We ran r2SCAN+rVV10 on I4₁/a CaMoO₄(001)/Fm3̄m BaTe(100) and found that its work of separation is 0.656 J/m², its shortest distance across is 2.88 Å and its interface dipole is 0.213 eV.